First-principles data

* Al2In2NP3 [Cm]: SOGGA volume of the unit cell (Z = 2) 313.6 Å³
* TaTi3P4 [C2]: PET-OMat-S (machine-learned potential) volume of the unit cell 249.9 Å³, number of formula units Z 2
* Ba3Se9Ta2 [P2_1/c]: BLYP (remark: it relaxed far from the starting structure) cell volume V 1938 Å³, number of atoms in the cell 56
* Cs2GeSe3 [C2/m]: PBEsol cell volume 890.9 Å³, number of formula units Z 4
* MnCu3 [Pm-3m]: r2SCAN unit cell volume (Z = 1) 49.56 Å³, volume per atom 12.39 Å³
* 2H-WSSe [P63mc]: r²SCAN+rVV10 unit cell volume (Z = 2) 116.2 Å³
* Fe4HfSi3 [P4/mmm]: PBEsol unit-cell volume (8 atoms) 90.70 Å³, volume per atom 11.34 Å³
* Ba6PSe2I3 [C2/m]: r²SCAN+rVV10 unit-cell volume 932.4 Å³, number of atoms in the cell 24
* MoN4ReTa4 [Cmmm]: r2SCAN cell volume 231.8 Å³, number of formula units Z 2, volume per atom 11.59 Å³
* AgO2Pd [Pmmm]: PBEsol volume of the conventional unit cell 53.47 Å³, number of formula units Z 1
* GeO8SnZn4 [F-43m]: r²SCAN+rVV10 unit cell volume 607.5 Å³, number of formula units Z 4, volume per atom 10.85 Å³
* Cl3LiSn [R3c]: HSE06 cell volume V (hexagonal axes, Z = 6) 792.9 Å³, volume per atom 26.43 Å³